Mg11V5O16 (space group Pm) | r2SCAN+U | cell volume V: 305.3 Å³ | number of formula units Z: 1 | volume per atom: 9.540 Å³
Ti4Zn (space group I4/mmm) | r2SCAN+SOC | cell volume: 165.7 Å³ | number of atoms in the cell: 10
BaNiPb2 (space group Cmcm, No. 63) | r2SCAN | volume of the conventional unit cell: 453.2 Å³ | number of formula units Z: 4
Zr3O (space group P6322, No. 182) | MS1 | unit cell volume (Z = 2): 143.7 Å³ | volume per atom: 17.96 Å³
Ba4Pd6Sb17 (space group I-43m, No. 217) | r2SCAN | cell volume V (54 atoms): 1680 Å³
wurtzite CdS (space group P63mc) | MACE-MPA-0 (machine-learned potential) | cell volume (Z = 2): 105.3 Å³
MnInReO7 (space group P-3) | r2SCAN+U+rVV10 | cell volume (Z = 2): 258.6 Å³
CdMg2Bi2 (space group P-3m1, No. 164) | r2SCAN | unit-cell volume: 143.7 Å³ | number of formula units Z: 1
BiMnO3 (space group C2/c) | AM05 | unit cell volume (40 atoms): 479.6 Å³ | volume per atom: 11.99 Å³
La2CoPtGa4Al8 (space group I4/mmm) | r2SCAN | conventional cell volume: 588.5 Å³ | number of atoms in the cell: 32
argyrodite Li6PO5Cl | HSE06 | cell volume: 553.8 Å³ | number of atoms in the cell: 52
Cs3AuS (space group P63/mmc, No. 194) | r2SCAN | unit-cell volume: 513.3 Å³ | number of formula units Z: 2
Sr23HgZr4O32 (space group Cmmm, No. 65) | PBE0 | cell volume V (Z = 2): 2066 Å³
Ba3SrNb2O9 (space group P-3m1, No. 164) | r2SCAN | cell volume V (15 atoms): 235.1 Å³
Al2S2Se (space group Imm2, No. 44) | BEEF-vdW | cell volume (Z = 2): 235.3 Å³
LaHg2Bi (space group P4/mmm, No. 123) | r2SCAN+rVV10 | cell volume (4 atoms): 110.8 Å³ | volume per atom: 27.71 Å³
AsOCl (space group P4/nmm, No. 129) | r2SCAN+D3(BJ) | conventional cell volume: 93.52 Å³ | number of formula units Z: 2
Sr2Ru3B5 (space group C2) | r2SCAN | unit cell volume: 289.6 Å³ | number of formula units Z: 2
BAlP2 (space group P-4m2, No. 115) | rVV10 | conventional cell volume: 64.81 Å³ | number of formula units Z: 1 | volume per atom: 16.20 Å³
HgMg2S2Te (space group P3m1, No. 156) | HSE06 | conventional cell volume (Z = 2): 322.4 Å³
Li11Sm2Rh3 (space group P4/mmm, No. 123) | r2SCAN | volume of the conventional unit cell: 312.2 Å³ | number of formula units Z: 1
LiSi2P5 (space group P21/m, No. 11) | r2SCAN+rVV10 | conventional cell volume (Z = 2): 320.5 Å³ | volume per atom: 20.03 Å³
Mo2NiGa (space group F-43m, No. 216) | r2SCAN | cell volume V: 226.6 Å³ | number of formula units Z: 4
Hf4NiZn (space group Cmmm, No. 65) | MACE-MPA-0 (machine-learned potential) | volume of the unit cell: 227.2 Å³ | number of atoms in the cell: 12